Simulation summary

[r2SCAN] monoclinic Ca2 In1 Li1 O4 in P2/m, no. 10: absolute value of the nuclear quadrupole coupling constant of indium = 222 MHz, highest nuclear quadrupole resonance frequency of indium = 36.8 MHz
[r2SCAN] cubic As2 P1 Zn4 in Fd-3m, no. 227: absolute value of the nuclear quadrupole coupling constant of arsenic = 59.6 MHz, highest nuclear quadrupole resonance frequency of arsenic = 29.8 MHz, electric field gradient Vzz at P = 0.00 ×10²¹ V/m²
[r²SCAN+rVV10] nitromagnesite (Mg(NO3)2·6H2O): absolute value of the nuclear quadrupole coupling constant of magnesium = 1.21 MHz, highest nuclear quadrupole resonance frequency of magnesium = 0.348 MHz
[r2SCAN] tetragonal La1 O1 Rh1 Sb1 in P4/nmm, no. 129: absolute value of the nuclear quadrupole coupling constant of oxygen = 0.374 MHz, highest nuclear quadrupole resonance frequency of oxygen = 0.112 MHz
[r²SCAN+rVV10] monoclinic Cr1 Sc2 Te6 Tl3 in C2/m, no. 12: absolute value of the nuclear quadrupole coupling constant of chromium = 1.70 MHz, highest nuclear quadrupole resonance frequency of chromium = 0.904 MHz
[r2SCAN] Na5CoO2S in P4/mmm: absolute value of the nuclear quadrupole coupling constant of oxygen = 0.438 MHz, highest nuclear quadrupole resonance frequency of oxygen = 0.131 MHz, electric field gradient Vzz at S = 0.115 ×10²¹ V/m², EFG asymmetry parameter η at the S site = 0.00, absolute value of the nuclear quadrupole coupling constant of sulfur = 0.193 MHz, highest nuclear quadrupole resonance frequency of sulfur = 0.097 MHz
[r²SCAN+U] Sr2SmCu2NbO8 in I4/mcm: absolute value of the nuclear quadrupole coupling constant of copper = 64.5 MHz, highest nuclear quadrupole resonance frequency of copper = 32.2 MHz, electric field gradient Vzz at Nb = -10.6 ×10²¹ V/m², EFG asymmetry parameter η at the Nb site = 0.00, absolute value of the nuclear quadrupole coupling constant of niobium = 81.9 MHz, highest nuclear quadrupole resonance frequency of niobium = 13.6 MHz
[r2SCAN] orthorhombic As1 Mn1 Zr1 in Pnma, no. 62: absolute value of the nuclear quadrupole coupling constant of manganese = 15.0 MHz, highest nuclear quadrupole resonance frequency of manganese = 4.29 MHz, electric field gradient Vzz at As = 4.38 ×10²¹ V/m², EFG asymmetry parameter η at the As site = 0.55, absolute value of the nuclear quadrupole coupling constant of arsenic = 32.9 MHz, highest nuclear quadrupole resonance frequency of arsenic = 17.3 MHz
[r²SCAN+U] orthorhombic Mg2 Mn1 O4 in Cmmm, no. 65: absolute value of the nuclear quadrupole coupling constant of manganese = 20.2 MHz, highest nuclear quadrupole resonance frequency of manganese = 5.36 MHz
[r2SCAN] tetragonal Eu2 H4 Li1 in I4/mmm, no. 139: absolute value of the nuclear quadrupole coupling constant of europium = 35.0 MHz, highest nuclear quadrupole resonance frequency of europium = 10.5 MHz
[r2SCAN] rhombohedral Ba1 F6 Ru1 in R-3m, no. 166: absolute value of the nuclear quadrupole coupling constant of ruthenium = 275 MHz, highest nuclear quadrupole resonance frequency of ruthenium = 79.3 MHz, electric field gradient Vzz at F = 13.5 ×10²¹ V/m², EFG asymmetry parameter η at the F site = 0.12
[r²SCAN+rVV10] triclinic F8 Ga1 Rb1 Sn2 in P-1, no. 2: absolute value of the nuclear quadrupole coupling constant of gallium = 10.4 MHz, highest nuclear quadrupole resonance frequency of gallium = 5.72 MHz, electric field gradient Vzz at Sn = -15.0 ×10²¹ V/m², EFG asymmetry parameter η at the Sn site = 0.21
[r²SCAN+rVV10] tetragonal Br6 In1 Na1 Rb2 in I4/m, no. 87: absolute value of the nuclear quadrupole coupling constant of sodium = 0.882 MHz, highest nuclear quadrupole resonance frequency of sodium = 0.441 MHz, electric field gradient Vzz at In = 1.89 ×10²¹ V/m², EFG asymmetry parameter η at the In site = 0.00, absolute value of the nuclear quadrupole coupling constant of indium = 35.2 MHz, highest nuclear quadrupole resonance frequency of indium = 5.87 MHz
[r2SCAN] MoRu in Cmmm: absolute value of the nuclear quadrupole coupling constant of ruthenium = 34.4 MHz, highest nuclear quadrupole resonance frequency of ruthenium = 9.90 MHz
[r2SCAN] Mg2Pt3Cu2 in Cmmm: absolute value of the nuclear quadrupole coupling constant of copper = 9.79 MHz, highest nuclear quadrupole resonance frequency of copper = 4.90 MHz
[r2SCAN] monoclinic Ga1 Ni1 Sc4 in C2/c, no. 15: absolute value of the nuclear quadrupole coupling constant of gallium = 30.9 MHz, highest nuclear quadrupole resonance frequency of gallium = 16.0 MHz